Within HSE06+D3(BJ), NbTaTe4 [R3m] is found to have a unit cell volume (hexagonal axes) of 430.9 Å³ and a number of formula units Z of 3.

Within PBEsol, GaNaSi [P4/nmm] is found to have a conventional cell volume (6 atoms) of 123.2 Å³ and a volume per atom of 20.53 Å³.

arsenopyrite-type FeAsSe was studied in r2SCAN, where its cell volume V equals 188.2 Å³, its number of formula units Z equals 4 and its volume per atom equals 15.68 Å³.

PtSnS4 [P3m1] was studied in r2SCAN+D3(BJ), where its conventional cell volume equals 126.4 Å³ and its number of atoms in the cell equals 6.

BiLiCl6 [R-3] was studied in AM05, where its cell volume V (hexagonal axes) equals 588.5 Å³ and its number of formula units Z equals 3.

Within PBEsol, In3FeZr2 [P6_3/mmc] (remark: not the ground state) is found to have a conventional cell volume (12 atoms) of 234.3 Å³.

TcMgF6 [R-3] was studied in PBEsol (remark: doubtful: two programs disagree under PBEsol), where its volume of the conventional unit cell (hexagonal axes) equals 332.4 Å³ and its number of formula units Z equals 3.

Zn5SSe3Te [Imm2] was studied in PBEsol, where its volume of the unit cell equals 454.7 Å³, its number of formula units Z equals 2 and its volume per atom equals 22.73 Å³.

Within r2SCAN+rVV10, SnSe3 [P2_1/m] is found to have a unit cell volume of 219.8 Å³ and a number of atoms in the cell of 8.

W6Al [Fmmm] was studied in PBEsol, where its conventional cell volume equals 438.1 Å³, its number of formula units Z equals 4 and its volume per atom equals 15.65 Å³.

Within r2SCAN, Pt4Ti4Si3Ge [P-43m] is found to have a volume of the conventional unit cell of 204.3 Å³ and a number of formula units Z of 1.

Pt8GeSi7 [Cm] was studied in PBE, where its volume of the conventional unit cell (32 atoms) equals 499.4 Å³.

Within PBE, KOs2O6 [Amm2] is found to have a volume of the conventional unit cell of 247.1 Å³, a number of atoms in the cell of 18 and a volume per atom of 13.73 Å³.

Within rVV10, elemental silicon (Si) [P2_1/m] is found to have a unit cell volume of 212.8 Å³ and a number of atoms in the cell of 10.

NiCo2Fe [I-4m2] was studied in r2SCAN, where its volume of the conventional unit cell equals 87.52 Å³, its number of formula units Z equals 2 and its volume per atom equals 10.94 Å³.

Zn22Ce3 [I4_1/amd] was studied in r2SCAN, where its cell volume (100 atoms) equals 1631 Å³.